Computed values

compound & symmetry & functional & result \\
\hline
AlSiTe$_3$ & C2/m, #12 & rVV10 & conventional cell volume 601.6 Å³; number of atoms in the cell 20 \\
HfAg & P4/nmm, #129 & r2SCAN+rVV10 & conventional cell volume 76.20 Å³; number of atoms in the cell 4 \\
ScPtAuAl & F$\bar{4}$3m, #216 & HSEsol+SOC & cell volume 261.5 Å³; number of atoms in the cell 16; volume per atom 16.34 Å³ \\
InHF$_2$ & P4/mmm, #123 & PET-OMAD-S (machine-learned potential) & volume of the unit cell (Z = 1) 65.45 Å³ \\